Computed values

At the r2SCAN level, Ru2B3 (ruthenium boride) in P6_3/mmc shows a volume of the unit cell (10 atoms) of 93.55 Å³ and a volume per atom of 9.354 Å³.

According to LDA, NiSeTe in P2_13 has a volume of the unit cell of 216.9 Å³ and a number of atoms in the cell of 12.

According to r2SCAN, Cu2SiS3 in Imm2 has a volume of the unit cell (12 atoms) of 209.3 Å³.

At the r2SCAN+U level, RbCoO2 (rubidium cobalt oxide) in P2_1/c shows a volume of the unit cell (16 atoms) of 281.3 Å³.

At the BLYP level, Ba2SrAlO in P4/mmm shows a volume of the unit cell (Z = 1) of 164.7 Å³.

According to r2SCAN, SrTeO3 in P2_1/c has a volume of the unit cell (20 atoms) of 343.6 Å³.

According to MACE-MPA-0 (machine-learned potential), CuSnP2 (copper tin phosphide) in I-42d has a volume of the unit cell (Z = 4) of 349.5 Å³.

According to HISS, NaZrRhSn intermetallic in F-43m has a volume of the unit cell (Z = 4) of 283.2 Å³.

According to PBE, beta-Si3N4 has a volume of the unit cell (14 atoms) of 148.7 Å³.

At the r2SCAN level, Ni3SiH in Pm-3m shows a volume of the unit cell (5 atoms) of 44.10 Å³ and a volume per atom of 8.820 Å³.

At the r2SCAN level, BaMg2In2N4 (barium magnesium indium nitride) in P-3m1 shows a volume of the unit cell of 138.7 Å³ and a number of atoms in the cell of 9.

According to r2SCAN+rVV10, Sr2SnS4 (strontium tin sulfide) in Ama2 has a volume of the unit cell (28 atoms) of 748.2 Å³.